Simulation summary

* CdBeS<sub>2</sub> (Pmc2<sub>1</sub>): r2SCAN Bader volume averaged over Cd sites 19.3 Å3, Bader volume averaged over Be sites 2.1 Å3, Bader volume averaged over S sites 27.8 Å3
* Ti<sub>2</sub>Ni<sub>2</sub>Ir<sub>2</sub>ZnAl (P-4m2): r2SCAN Bader volume averaged over Ti sites 9.0 Å3, Bader volume averaged over Ni sites 13.3 Å3, Bader volume averaged over Ir sites 22.7 Å3, Bader volume averaged over Zn sites 11.4 Å3, Bader volume averaged over Al sites 5.7 Å3
* RbIn<sub>2</sub>PuI<sub>6</sub> (R3): r2SCAN+U Bader volume averaged over Rb sites 30.8 Å3, Bader volume averaged over In sites 34.1 Å3, Bader volume averaged over Pu sites 23.4 Å3, Bader volume averaged over I sites 55.7 Å3
* C<sub>15</sub>H<sub>20</sub>N<sub>2</sub>O<sub>3</sub> (Cc): r2SCAN+rVV10 Bader volume averaged over C sites 9.7 Å3, Bader volume averaged over H sites 5.7 Å3, Bader volume averaged over O sites 17.8 Å3, Bader volume averaged over N sites 12.7 Å3
* YSc<sub>4</sub>Rh<sub>2</sub> (P2<sub>1</sub>/m): r2SCAN Bader volume averaged over Y sites 18.9 Å3, Bader volume averaged over Sc sites 15.5 Å3, Bader volume averaged over Rh sites 36.1 Å3
* Sc<sub>2</sub>MgIn<sub>9</sub> (P4/mmm): r2SCAN Bader volume averaged over Sc sites 13.5 Å3, Bader volume averaged over Mg sites 7.6 Å3, Bader volume averaged over In sites 27.0 Å3
* TaS<sub>4</sub>I (C2/c): r2SCAN+rVV10 Bader volume averaged over Ta sites 12.0 Å3, Bader volume averaged over S sites 25.1 Å3, Bader volume averaged over I sites 41.6 Å3
* Ba<sub>2</sub>YZn<sub>6</sub> (P6/mmm): r2SCAN Bader volume averaged over Ba sites 27.2 Å3, Bader volume averaged over Y sites 18.8 Å3, Bader volume averaged over Zn sites 25.1 Å3
* Ta<sub>5</sub>Nb<sub>6</sub>Mo (Cmmm): r2SCAN Bader volume averaged over Ta sites 18.7 Å3, Bader volume averaged over Nb sites 16.9 Å3, Bader volume averaged over Mo sites 19.1 Å3
* YPtSi (Pnma): r2SCAN Bader volume averaged over Y sites 14.3 Å3, Bader volume averaged over Pt sites 25.3 Å3, Bader volume averaged over Si sites 16.2 Å3
* GdPdZn (P-62m): r2SCAN Bader volume averaged over Gd sites 17.9 Å3, Bader volume averaged over Pd sites 23.9 Å3, Bader volume averaged over Zn sites 17.8 Å3
* Ti<sub>2</sub>Rh<sub>2</sub>BiSb (Pm): r2SCAN Bader volume averaged over Ti sites 11.4 Å3, Bader volume averaged over Rh sites 21.9 Å3, Bader volume averaged over Bi sites 26.2 Å3, Bader volume averaged over Sb sites 24.4 Å3